DFT results

Compound & Symmetry & Functional & Result \\
\hline
B1 lithium hydride & - & DFT-LDA & unit cell volume 61.04 Å³; number of formula units Z 4; volume per atom 7.630 Å³ \\
NaIr2Ge2 & I4/mmm & r2SCAN meta-GGA & unit cell volume (Z = 2) 176.4 Å³ \\
B20 ruthenium monosilicide & - & DFT (PBEsol) & unit cell volume 103.1 Å³; number of atoms in the cell 8 \\
Mg2Cd3ZnSe6 & C222 & PET-OMAD-S (machine-learned potential) & unit cell volume (24 atoms) 634.9 Å³ \\